Pd2AuSe3 in P-3m1
functional: r2SCAN meta-GGA
conventional cell volume (12 atoms): 240.0 Å³
volume per atom: 20.00 Å³